Simulation summary

crystal & functional & interband ε$_{2}$ at 0.5 eV & interband ε$_{2}$ at 0.75 eV & interband ε$_{2}$ at 1 eV & interband ε$_{2}$ at 1.25 eV & interband ε$_{2}$ at 1.5 eV & interband ε$_{2}$ at 2 eV \\
\hline
MoSi2-type AlAu$_{2}$ & r²SCAN & 6.5 & 8.8 & 14 & 23 & 21 & 19 \\